formula, space group, method, result
GeMnO6Ti2, "R3, rhombohedral", r²SCAN+U, formation energy relative to the convex hull 142 meV atom⁻¹; mass per unit volume 4.53 g/cm^3
MnO6PuSr, "P-31c, trigonal", r²SCAN+U, formation energy relative to the convex hull 79 meV atom⁻¹; mass per unit volume 6.22 g/cm^3
CH2N6O2, "P-1, triclinic", r²SCAN+rVV10, formation energy relative to the convex hull 598 meV atom⁻¹; cohesion energy 4.19 eV atom⁻¹; mass per unit volume 1.83 g/cm^3
C4H4N8, "P21/c, monoclinic", r²SCAN+rVV10, formation energy relative to the convex hull 451 meV atom⁻¹; cohesion energy 4.61 eV atom⁻¹; mass per unit volume 1.73 g/cm^3
AlCrS3, Cmc21, r²SCAN+rVV10, formation energy relative to the convex hull 13 meV atom⁻¹; cohesion energy 4.49 eV atom⁻¹; mass per unit volume 3.01 g/cm^3
Li4Fe2O5, Cmmm, r²SCAN+U, formation energy relative to the convex hull 26 meV atom⁻¹; mass per unit volume 3.60 g/cm^3
Rb2AgCl3, Pnma, r²SCAN+rVV10, formation energy relative to the convex hull 0.0 meV atom⁻¹; cohesion energy 3.22 eV atom⁻¹; mass per unit volume 3.60 g/cm^3
KLu2CuS4, Cmcm, r²SCAN, formation energy relative to the convex hull 0.0 meV atom⁻¹; cohesion energy 5.02 eV atom⁻¹; mass per unit volume 5.57 g/cm^3
C8H12O2, "P21/c, monoclinic", r²SCAN+rVV10, formation energy relative to the convex hull 167 meV atom⁻¹; cohesion energy 4.58 eV atom⁻¹; mass per unit volume 1.44 g/cm^3
CaF6LiTl, "P42nm, tetragonal", r²SCAN, formation energy relative to the convex hull 65 meV atom⁻¹; cohesion energy 4.19 eV atom⁻¹; mass per unit volume 4.80 g/cm^3; ΔEf with SOC -2.955 eV atom⁻¹
O3Sn2, "C2/m, monoclinic", r²SCAN+rVV10, formation energy relative to the convex hull 122 meV atom⁻¹; cohesion energy 4.73 eV atom⁻¹; mass per unit volume 6.06 g/cm^3; ΔEf with SOC -1.627 eV atom⁻¹
ScSeBr, Pmmn, r²SCAN+rVV10, formation energy relative to the convex hull 2 meV atom⁻¹; cohesion energy 4.76 eV atom⁻¹; mass per unit volume 4.23 g/cm^3